Computed values

formula  space group  system  method  remark  result
Ca-Au-In compound CaAu6In2  #12  -  r2SCAN meta-GGA  -  DOS(EF) (with SOC) 0.24 per eV per atom
BaPb  Cmcm  holes  r²SCAN + SOC  The undoped crystal's own electrons and holes change the coefficient by 10 μV/K or more up to 10²¹ per cm³ at 300 K, up to 10²¹ at 600 K and up to 10²¹ at 900 K, and the second set's often at heavier doping and lower temperature too. Those values, of which some even have their sign reversed, hang on the overlap, and on giving electrons and holes the same relaxation time. r2SCAN can close a real gap. HSE06 gives these bands no gap  thermopower at 900 K for a doping level of 1e+18 cm⁻³ -23 μV/K; thermopower at 900 K for a doping level of 1e+19 cm⁻³ -23 μV/K; thermopower at 900 K for a doping level of 1e+20 cm⁻³ -22 μV/K; thermopower at 900 K for a doping level of 1e+21 cm⁻³ -6 μV/K
Zr2W3Re  Pmma  (100) surface  r2SCAN meta-GGA  -  surface formation energy 3.20 J/m2
sodium indium tin chloride (Na2InSnCl5)  #36  -  r²SCAN+rVV10  -  mean atomic volume 27.7 Å^3/atom
Rb2CmO3  #12  -  r2SCAN meta-GGA  -  density of states at the Fermi energy 0.48 per eV per atom
yttrium aluminum selenide (Y3AlSe6)  #36  -  DD-r²SCANH with spin-orbit coupling  -  theoretical bandgap 2.99 eV
ZrC(100)/cubic GaN(110) stack  -  -  r²SCAN+rVV10  -  shortest interatomic distance across the interface 2.28 angstrom; interface dipole -0.509 eV
sodium cadmium uranium nitride (Na4CdU3N8)  #166  C dopant on a N site, 6c lattice site at (0, 0, 0.23) in reduced coordinates  r²SCAN with HSE06 band edges  further charges may be stable  E(3+/−) - E_VBM 0.59 eV; E_CBM - E(3+/−) 1.68 eV
barium strontium oxide (Ba2SrO3)  #71  O vacancy defect, Wyckoff position 4j (0.5, 0, 0.15)  r²SCAN with HSE06 band edges  further charges may be stable  luminescence band width at room temperature for capture of a hole by the defect with charge +1 0.46 eV
KNaGdTaO5  P4/nmm  -  r2SCAN meta-GGA  -  one-dimensional r.m.s. amplitude of vibration of potassium atoms at 298 K 0.161 angstrom; one-dimensional r.m.s. amplitude of vibration of sodium atoms at 298 K 0.092 angstrom; one-dimensional r.m.s. amplitude of vibration of gadolinium atoms at 298 K 0.077 angstrom; one-dimensional r.m.s. amplitude of vibration of tantalum atoms at 298 K 0.069 angstrom; one-dimensional r.m.s. amplitude of vibration of oxygen atoms at 298 K 0.102 angstrom
Ti4P3  I-43d  (100) surface, ending in half a plane of Ti over 2 P  r2SCAN meta-GGA  -  work function Φ 4.17 eV
calcium oxide (CaO3)  #41  -  SevenNet-0 (machine-learned potential)  -  lowest optical phonon frequency at Γ (imaginary shown as negative) 119.3 cm-1